{"compound": "YPtAs (yttrium platinum arsenide)", "space_group": "P63/mmc, No. 194", "method": "r2SCAN", "rms atomic displacement of yttrium per Cartesian direction at 298 K [Å]": 0.088, "rms atomic displacement of platinum per Cartesian direction at 298 K [Å]": 0.092, "rms atomic displacement of arsenic per Cartesian direction at 298 K [Å]": 0.082}